First-principles data

At the r2SCAN+rVV10 level, rhombohedral Tl₄Ce₃NpS₈ in R-3m, No. 166 shows an electron density of states mass of 11 m_e, an effective density of conduction states at 300 K of 8.7e+20 per cm³, a distance to the next conduction band of its spin of 0.00 eV, a distance to the conduction bottom of the other spin of 0.23 eV, a hole density of states mass of 20 m_e and an effective density of valence states at 300 K of 2.3e+21 per cm³.
At the PET-OMat-S (machine-learned potential) level, the neutral molybdenum vacancy (VMo) (site 1 of 2) in hexagonal molybdenum mononitride (MoN) in P6₃/mmc, No. 194 (32-atom cell, N-rich) shows a formation energy of -0.27 eV.
According to r2SCAN+U, trigonal TlSrPuCl₆ in P-31c, No. 163 has an electrons per atom (filled shells, Cl 3p) of 5.5 and a band centre from the valence band top (filled shells, Cl 3p) of -2.68 eV.
At the DFT (r2SCAN) level, orthorhombic Sr₄Pd₃Ag in Pmm2, No. 25 shows a bulk modulus of 40 GPa.
According to SevenNet-l3i5 (machine-learned potential), tetragonal FeAu₃ in I4/mmm, No. 139 has a bulk modulus of 146 GPa.
According to hybrid DFT (HSE06), rhombohedral Al₂In₃P₄Sb in R3m, No. 160 has a theoretical band gap of 0.26 eV.
At the r2SCAN shifted to the HSE06 gap level, monoclinic thallium metaphosphate (TlPO₃) in P2₁/c, No. 14 shows a refractive index at 589 nm (along b) of 1.82, a refractive index at 589 nm (at 51° from c) of 1.84 and a refractive index at 589 nm (at 30° from a) of 1.88.
According to r2SCAN+rVV10, cubic Ag₃TaTe₄ in P-43m, No. 215 has an isochoric specific heat at 298 K of 0.191 J/(g K).